DFT results

crystal; space group; case; functional; result
ThPu₂N₄; Cmcm, No. 63; -; HSE06 hybrid DFT; calculated single-spin-channel band gap 1.82 eV
Ba₂CuUS₅; Cmc2₁, No. 36; -; r2SCAN+rVV10; "occupied U 5f band center relative to the valence band maximum -1.52 eV; n(S 3p) per atom summed over filled states 4.8; occupied S 3p band center relative to the valence band maximum -2.79 eV"
TiFe₅; Cmmm, No. 65; -; r2SCAN + SOC; magnetic polarization J (spin only) 1.67 T
CsCl-type HoRh(111)/rhombohedral Ge₄As₂Te₇(0001) stack; -; -; r2SCAN+rVV10; "d_min (film–substrate) 2.64 Å; interfacial dipole -1.96 eV"
GaPO₂S₂; P1, No. 1; Te_S center (site 1 of 2), 1 in 12; PET-OMat-S (machine-learned potential); substitutional energy 1.0 eV
cubic FeNi₃(100)/cubic Nb₃Al₂C(100) stack; -; -; r2SCAN+rVV10; "ideal work of separation (W_sep) 4.46 J/m2; d_min (film–substrate) 1.93 Å; work function of FeNi₃ minus that of Nb₃Al₂C 0.63 eV"
LaYNi₄In₂; Pmm2, No. 25; -; r2SCAN meta-GGA; "stiffness matrix element C44 14.9 GPa; stiffness matrix element C55 45.8 GPa; stiffness matrix element C66 71.3 GPa"
Ca2Pd4BiSb3; P-4m2; -; r2SCAN meta-GGA; "n(Pd 4d) per atom summed over filled states 9.4; normalized first moment of the occupied Pd 4d projected density of states about E_F -3.29 eV; n(Bi 6s) per atom summed over filled states 1.8; normalized first moment of the occupied Bi 6s projected density of states about E_F -11.08 eV; n(Bi 6p) per atom summed over filled states 3.3; normalized first moment of the occupied Bi 6p projected density of states about E_F -3.54 eV"
AlB₂N₃; P6₃mc, No. 186; -1% biaxial strain in the (0001) plane; HSE06+BSE; "binding energy E_bind of the lowest momentum-direct exciton 0.402 eV; photon energy of the first optically allowed exciton resonance 6.028 eV; index of refraction n at a wavelength of 589 nm accounting for electron-hole attraction 2.188"
Mn₆BSi₂; P6̄2m, No. 189; spins ferromagnetic; r2SCAN meta-GGA; "index of refraction n for 589 nm light 3.081; index of refraction n for 193 nm light 1.883; imaginary part of the refractive index at 193 nm 2.220"
AgGa₂AsSe₂; I4̄m2, No. 119; Sr_Ag center; r2SCAN+rVV10 with HSE06 band edges; "donor level (1+/0) above E_v 0.90 eV; donor ionization energy (1+/0) 0.01 eV"
SrIr₄Ge₆; I4̄2m, No. 121; -; r2SCAN meta-GGA; atomic volume 18 A^3/atom